Simulation summary

Task: estimate the r²SCAN+U result for FeMnO12P3Ti (R3c).
Answer: vibrational contribution to the entropy at 50 K 18 J/(mol K), vibrational contribution to the entropy at 100 K 70 J/(mol K), vibrational contribution to the entropy at 200 K 189 J/(mol K), vibrational contribution to the entropy at 298 K 293 J/(mol K), vibrational contribution to the entropy at 600 K 535 J/(mol K) and vibrational contribution to the entropy at 1000 K 743 J/(mol K)